DFT-r2SCAN predicts that sulvanite-type copper vanadium telluride has a volume of the conventional unit cell (Z = 1) of 206.2 Å³.
MACE-MPA-0 (machine-learned potential) predicts that RbBiO2 in C2/c, #15 has a volume of the conventional unit cell (Z = 4) of 372.5 Å³.
DFT-PBEsol predicts that Cd4HfSiO8 in P2/m, #10 has a volume of the conventional unit cell (14 atoms) of 167.4 Å³.
DFT (LDA) predicts that InAl2P3 in P3m1, #156 has a volume of the conventional unit cell (Z = 1) of 129.8 Å³.